Calculated properties

Within HSE06 + SOC, conduction-band electrons in cubic Al1 In7 P8 (F-43m) is found to have a maximum PF/τ at 600 K with a Seebeck coefficient of at least 100 μV/K in magnitude of 3.5 ×10¹⁰ W/(m K² s).

Within r2SCAN meta-GGA, monoclinic Ag1 Mo1 O6 P1 (P2₁/c) is found to have an elastic constant C11 of 231 GPa, an elastic constant C12 of 27.4 GPa, an elastic constant C13 of 50.2 GPa, an elastic constant C22 of 99.6 GPa, an elastic constant C23 of 39.0 GPa and an elastic constant C33 of 126 GPa.

Within r2SCAN+rVV10, orthorhombic Al1 Rb1 Se2 (Fddd) (300 K) is found to have a cubic force at classical thermal amplitudes (% of harmonic) of 20, a 4ph percentage of the scattering rate of heat-carrying modes of 18 and a wave-like tunneling share of κL in percent of 14.

Within r2SCAN meta-GGA, tetragonal Co5 Ga8 (I4₁/a) is found to have a compression modulus of 123 GPa.